compound; symmetry; case; functional; remark; solution energy E_sol (elemental solute reference) [eV]
WGe2; Pnma, no. 62; dilute solid solution of zirconium; r2SCAN; "it replaces W; with a chemical potential of 0.0 eV for the replaced atom"; -0.95
AlB2-type MnB2; P6/mmm, no. 191; dilute O on the B site (O_B); r2SCAN; with a chemical potential of -0.08 eV for the replaced atom; 1.07
beta1-AlCu3; -; dilute solid solution of germanium; r2SCAN; "it replaces Al; with a chemical potential of -0.61 eV for the replaced atom"; 0.34